With DFT-r2SCAN, we obtain for Zn₅Au₄Ti (space group P4/mmm) a rigidity modulus of 32.6 GPa, an elastic modulus (E) of 90.4 GPa, a Poisson's ratio ν of 0.38, a theoretical density of 12.4 g/cc, a B of 131 GPa and an A^U of 3.0.